TiReB (Cmcm), (010) surface by RPA, on RPBE's structures → ΔE_ads of CO at the RPA level -3.09 eV